Computed values

Mg4Pt2GaSi [P-6m2], (11-20) surface, 10.8 Å film | MACE-MPA-0 (machine-learned potential) | specific surface energy: 0.95 J m⁻²
AuPdLaGe2(1 0 0) slab [P4/nmm], 4.4 Å thick layer | r²SCAN | calculated band gap: 0.00 eV
Zn7CaO8 [P3m1] | r²SCAN | ΔHf: -1.79 eV/atom
Sn2ZnPbSe4 [Pmmm] | MACE-MPA-0 (machine-learned potential) | lowest zone-center optical phonon frequency (negative if imaginary): -103.9 1/cm
Ir3RhTi4 [I4/mmm] | r²SCAN | shear modulus μ: 81.2 GPa | E-modulus: 219 GPa | Poisson's ratio σ: 0.34 | crystallographic density Dx: 12.2 g/cm3 | incompressibility K: 235 GPa | universal anisotropy: 0.25
SnPbS2 [Amm2] | rVV10 | lowest zone-center optical phonon frequency (negative if imaginary): -78.96 1/cm
Y2Au deposited on BAs(001) | r²SCAN | γ_int: -0.60 J m⁻²
hexagonal C(0001) on trigonal Ti2O(0001) | r²SCAN+rVV10 | interfacial work of separation: 2.18 J m⁻² | shortest film–substrate distance: 2.20 Å | contact potential: -0.40 eV
Co2LaH6 [Cmmm] | r²SCAN | bulk modulus K: 97 GPa
BaIn2Sn [P21/m] | r²SCAN | unscreened intraband plasma energy: 2.83 eV | lowest principal unscreened plasma frequency: 1.63 eV | first (lowest) plasmon energy: 10.45 eV | absorptance averaged over the solar spectrum in the opaque limit: 44 % | luminous transmittance T_lum for a 10 nm thin film: 20 % | spectral extent of optical hyperbolicity: 0.00 eV
Ga3MgCa2 [Cm] | r²SCAN | imaginary part of the dielectric constant due to interband transitions at 3 eV: 14 | imaginary part of the dielectric constant due to interband transitions at 5 eV: 4.8
SnIn6I8 [R-3] | r²SCAN+rVV10 | ΔHf: -0.47 eV/atom
TaAl3O7 [C2221] | r²SCAN | lowest zone-center optical phonon frequency (negative if imaginary): -271.7 1/cm | mean high-frequency relative permittivity: 3.977 | isotropically averaged refractive index n(λ → ∞): 1.994
Hg3SeTe2 [I-4m2], under uniaxial strain of -0.75% in the [100] direction | Stillinger-Weber (force field) | lowest zone-center optical phonon frequency (negative if imaginary): 45.22 1/cm
In5IrY [P4/mmm] | r²SCAN | ⟨q_Bader⟩(Y): 1.49 e | ⟨q_Bader⟩(Ir): -1.37 e | ⟨q_Bader⟩(In): -0.02 e
germanium triphosphide [R-3m] | r²SCAN | reflectivity for light of wavelength 450 nm: 45 % | reflectivity for light of wavelength 550 nm: 40 % | reflectivity for light of wavelength 633 nm: 36 % | reflectivity for light of wavelength 650 nm: 36 %